Computed values

| crystal | symmetry | case | theory | remark | result |
|---|---|---|---|---|---|
| rocksalt SY | - | - | r²SCAN | - | directionally averaged linear coefficient of thermal expansion (CTE) at 300 K 11.54 10⁻⁶/K; Grüneisen parameter at 300 K 1.911; heat capacity C$_p$ at 300 K 47.22 J/(mol K); 298.15 K entropy 60.46 J/(mol K) |
| PPd$_5$Si | P4/mmm | - | PBEsol+DMFT | - | Sommerfeld coefficient 7.889 mJ/(mol K²) |
| Ga$_2$La$_2$Si | Cmcm | - | r²SCAN | - | E$_{hull}$ 9 meV per atom; crystal binding energy relative to isolated atoms 4.45 eV per atom; Fermi-level density of states 0.47 per eV per atom; unenhanced Sommerfeld coefficient γ 5.50 mJ/(mol K²); calculated density 6.00 g/cc |
| UCuAsN | P4/nmm | - | r²SCAN | - | E$_{hull}$ 0.0 meV per atom; crystal binding energy relative to isolated atoms 5.33 eV per atom; Fermi-level density of states 0.39 per eV per atom; unenhanced Sommerfeld coefficient γ 3.72 mJ/(mol K²); calculated density 10.55 g/cc; formation enthalpy with spin-orbit coupling -1.108 eV per atom |
| Nb$_2$S$_2$Se$_4$V | P3m1 | - | PBEsol+DMFT | - | Sommerfeld coefficient 32.796 mJ/(mol K²) |
| Ca$_3$ScZn$_4$ | P4/mmm | - | r²SCAN | - | E$_{hull}$ 26 meV per atom; crystal binding energy relative to isolated atoms 2.28 eV per atom; Fermi-level density of states 0.60 per eV per atom; unenhanced Sommerfeld coefficient γ 11.28 mJ/(mol K²); calculated density 3.91 g/cc |
| MoNi$_2$ | P6/mmm | - | GGA-PBEsol | - | lowest zone-center optical phonon frequency (negative if imaginary) 100.9 cm^-1; directionally averaged linear coefficient of thermal expansion (CTE) at 300 K 8.296 10⁻⁶/K; α$_{⊥c}$(300 K) 8.786 10⁻⁶/K; c-axis coefficient of thermal expansion (CTE) at 300 K 7.315 10⁻⁶/K; Grüneisen parameter at 300 K 1.977; heat capacity C$_p$ at 300 K 71.34 J/(mol K) |
| MoTa$_2$ | P4/mmm | - | PBEsol+DMFT | - | Sommerfeld coefficient 7.089 mJ/(mol K²) |
| YIr6Ge3Si | P-6m2 | - | r²SCAN | - | E$_{hull}$ 0.0 meV per atom; crystal binding energy relative to isolated atoms 6.41 eV per atom; Fermi-level density of states 0.32 per eV per atom; unenhanced Sommerfeld coefficient γ 8.4 mJ/(mol K²); calculated density 14.62 g/cc; formation enthalpy with spin-orbit coupling -0.635 eV per atom |
| CoMoTiW | Imm2 | under uniaxial strain of -0.5% in the [010] direction | PBEsol+DMFT | - | Sommerfeld coefficient 14.868 mJ/(mol K²) |
| CN$_4$Ti$_5$ | R-3m | - | r²SCAN, harmonic, at constant volume | - | C$_V$(298 K) from r2SCAN harmonic phonons 181 J/(mol K) |
| TiCoPd | C2/m | - | r²SCAN | - | E$_{hull}$ 51 meV per atom; crystal binding energy relative to isolated atoms 4.93 eV per atom; Fermi-level density of states 0.67 per eV per atom; unenhanced Sommerfeld coefficient γ 4.71 mJ/(mol K²); calculated density 8.50 g/cc |
| Ca3Ir3Si8 | F-43m | - | r²SCAN | - | E$_{hull}$ 98 meV per atom; crystal binding energy relative to isolated atoms 5.25 eV per atom; Fermi-level density of states 0.30 per eV per atom; unenhanced Sommerfeld coefficient γ 9.8 mJ/(mol K²); calculated density 6.20 g/cc; formation enthalpy with spin-orbit coupling -0.605 eV per atom |
| BaCeSi$_2$Zn$_2$ | P-3m1 | - | r²SCAN | - | E$_{hull}$ 0.0 meV per atom; crystal binding energy relative to isolated atoms 3.62 eV per atom; Fermi-level density of states 0.64 per eV per atom; unenhanced Sommerfeld coefficient γ 9.00 mJ/(mol K²); calculated density 5.33 g/cc |
| Pt$_5$SbTi | P4/mmm | - | r²SCAN | - | E$_{hull}$ 13 meV per atom; crystal binding energy relative to isolated atoms 5.75 eV per atom; Fermi-level density of states 0.73 per eV per atom; unenhanced Sommerfeld coefficient γ 12.04 mJ/(mol K²); calculated density 16 g/cc; formation enthalpy with spin-orbit coupling -0.627 eV per atom |
| Cs$_3$HgSn$_4$ | Pmmn | - | r²SCAN | - | E$_{hull}$ 22 meV per atom; crystal binding energy relative to isolated atoms 2.27 eV per atom; Fermi-level density of states 0.39 per eV per atom; unenhanced Sommerfeld coefficient γ 7.28 mJ/(mol K²); calculated density 5.02 g/cc; formation enthalpy with spin-orbit coupling -0.343 eV per atom |
| C$_4$NTi$_5$ | R-3m | - | r²SCAN, harmonic, at constant volume | - | C$_V$(298 K) from r2SCAN harmonic phonons 172 J/(mol K) |
| Ag$_2$GaSr$_2$ | C2/m | - | r²SCAN | - | E$_{hull}$ 57 meV per atom; crystal binding energy relative to isolated atoms 2.76 eV per atom; Fermi-level density of states 0.63 per eV per atom; unenhanced Sommerfeld coefficient γ 7.45 mJ/(mol K²); calculated density 5.53 g/cc |
| Ca$_2$InPd$_4$Sn | P-3m1 | - | r²SCAN | - | E$_{hull}$ 27 meV per atom; crystal binding energy relative to isolated atoms 4.01 eV per atom; Fermi-level density of states 0.45 per eV per atom; unenhanced Sommerfeld coefficient γ 8.48 mJ/(mol K²); calculated density 7.42 g/cc; formation enthalpy with spin-orbit coupling -0.732 eV per atom |
| Ag$_5$Al | C2/m | - | r²SCAN | - | E$_{hull}$ 27 meV per atom; crystal binding energy relative to isolated atoms 3.02 eV per atom; Fermi-level density of states 0.28 per eV per atom; unenhanced Sommerfeld coefficient γ 3.90 mJ/(mol K²); calculated density 9.28 g/cc |
| amorphous Fe72B19Ta9 | - | - | r²SCAN | a learned potential made the glass | vibrational entropy at 300 K 3.14 k_B per atom; vibrational zero-point energy 46.9 meV per atom |
| HfPt$_5$ | Cmmm | - | r²SCAN | - | E$_{hull}$ 12 meV per atom; crystal binding energy relative to isolated atoms 6.58 eV per atom; Fermi-level density of states 0.64 per eV per atom; unenhanced Sommerfeld coefficient γ 9.06 mJ/(mol K²); calculated density 20.12 g/cc; formation enthalpy with spin-orbit coupling -0.760 eV per atom |
| B$_4$Ni$_5$Sc$_2$ | C2 | - | r²SCAN | - | E$_{hull}$ 58 meV per atom; crystal binding energy relative to isolated atoms 5.63 eV per atom; Fermi-level density of states 0.61 per eV per atom; unenhanced Sommerfeld coefficient γ 15.7 mJ/(mol K²); calculated density 6.18 g/cc |
| Ni2Ir | C2/m | - | r²SCAN | - | E$_{hull}$ 59 meV per atom; crystal binding energy relative to isolated atoms 5.43 eV per atom; Fermi-level density of states 1.16 per eV per atom; unenhanced Sommerfeld coefficient γ 8.22 mJ/(mol K²); calculated density 14.29 g/cc; formation enthalpy with spin-orbit coupling 0.033 eV per atom |